DFT results

## gallium tantalate [Cmmm, orthorhombic], uniaxial strain ε = +3% along [100]
r2SCAN results
longest distance from Ta to its first shell of neighbours: 2.014 Å
mean transverse strain: -0.317 %